Calculated properties

Within r²SCAN, SrZnO2 (space group Pnma) is found to have a cell volume (Z = 4) of 220.0 Å³.
K2BrI (space group P4/mmm) was studied in PBE, where its cell volume equals 148.1 Å³, its number of atoms in the cell equals 4 and its volume per atom equals 37.03 Å³.
monoclinic CrMn2Se3 (space group C2/m) was studied in PBEsol, where its cell volume equals 408.7 Å³ and its number of atoms in the cell equals 24.
Within PET-MAD-S 1.6 (machine-learned potential), monoclinic ordered Mg0.5Hg0.5Se (space group C2/m) is found to have a cell volume of 207.3 Å³, a number of atoms in the cell of 8 and a volume per atom of 25.91 Å³.
Within LDA, TiSi2C3 (space group I-4m2) is found to have a cell volume of 132.2 Å³ and a number of formula units Z of 2.
TaCo2As3 (space group Pn-3m) was studied in r2SCAN+rVV10, where its cell volume (Z = 2) equals 184.6 Å³.
ZnTe (zinc telluride) was studied in Stillinger-Weber (force field), where its cell volume (8 atoms) equals 227.1 Å³ and its volume per atom equals 28.39 Å³.
Within HSE06, CoAl2 (space group Fm-3m) is found to have a cell volume of 174.4 Å³ and a number of atoms in the cell of 12.
orthorhombic IrAsTe (space group Pmn2_1) was studied in r²SCAN, where its cell volume equals 124.0 Å³ and its number of atoms in the cell equals 6.
orthorhombic Ti3As2 (space group Pnma) was studied in r²SCAN, where its cell volume (20 atoms) equals 331.0 Å³.
Within PBE, monoclinic Sc4AlN5 (space group C2/m) is found to have a cell volume of 219.4 Å³, a number of formula units Z of 2 and a volume per atom of 10.97 Å³.
rock-salt TaC (space group Fm-3m) was studied in r²SCAN, where its cell volume (Z = 4) equals 89.17 Å³.
Within LDA, YScNi2Ga10 (space group Pmmm) is found to have a cell volume of 221.4 Å³ and a number of atoms in the cell of 14.
Within r²SCAN, orthorhombic Mg3Pd5O12 (space group Immm) is found to have a cell volume of 436.4 Å³, a number of formula units Z of 2 and a volume per atom of 10.91 Å³.
Within PET-OMAD-S (machine-learned potential), monoclinic WMo3N2 (space group Cm) is found to have a cell volume of 284.8 Å³ and a number of formula units Z of 4.
Within r²SCAN, trigonal Ti2Hg2N (space group P-3m1) is found to have a cell volume of 236.2 Å³, a number of atoms in the cell of 15 and a volume per atom of 15.75 Å³.
hexagonal WRe6C3N (space group P6_3mc) was studied in r²SCAN, where its cell volume (22 atoms) equals 248.4 Å³.
hexagonal Na3Ca3AsSb2 (space group P-62m) was studied in HSE06, where its cell volume (Z = 1) equals 247.6 Å³ and its volume per atom equals 27.51 Å³.
cubic ScZrOsIr (space group F-43m) was studied in r²SCAN, where its cell volume (Z = 4) equals 273.3 Å³.
Within vdW-DF, orthorhombic Ca2IrRhN2 (space group Pmmm) is found to have a cell volume of 102.8 Å³ and a number of formula units Z of 1.
Within r2SCAN+rVV10, tetragonal BaGa2I6 (space group P4_2/m) is found to have a cell volume (Z = 2) of 831.1 Å³.
orthorhombic KFeF4 (potassium tetrafluoroferrate(III)) (space group Cmc2_1) was studied in r2SCAN+rVV10, where its cell volume (24 atoms) equals 344.9 Å³ and its volume per atom equals 14.37 Å³.
Within r²SCAN, tetragonal BaFe2Si2N (space group I4/mmm) is found to have a cell volume (Z = 2) of 191.3 Å³.
monoclinic CsRbK2O4 (space group C2) was studied in SCAN, where its cell volume equals 343.8 Å³, its number of atoms in the cell equals 16 and its volume per atom equals 21.49 Å³.
Within r²SCAN, hexagonal ScAl2B6 (space group P6/mmm) is found to have a cell volume (9 atoms) of 80.55 Å³.
HfCuGa2 (space group Cmcm) was studied in PBEsol, where its cell volume equals 246.6 Å³, its number of atoms in the cell equals 16 and its volume per atom equals 15.41 Å³.
Within PBEsol, cubic K2HfRuO6 (space group Fm-3m) (remark: doubtful) is found to have a cell volume (Z = 4) of 499.0 Å³.
Within PBEsol, monoclinic Na4Ti3OsO12 (space group Pc) is found to have a cell volume of 438.0 Å³ and a number of atoms in the cell of 40.
Within rev-vdW-DF2, LuAlCl6 (space group C2) is found to have a cell volume of 402.3 Å³, a number of atoms in the cell of 16 and a volume per atom of 25.14 Å³.
Within r²SCAN, Na6PbO5 (space group I4mm) is found to have a cell volume (24 atoms) of 328.3 Å³.
cubic PaIrSn (space group F-43m) was studied in r2SCAN+rVV10, where its cell volume equals 283.8 Å³, its number of formula units Z equals 4 and its volume per atom equals 23.65 Å³.
Within PBE, trigonal BaCd2SbBi (space group P3m1) is found to have a cell volume (5 atoms) of 173.2 Å³.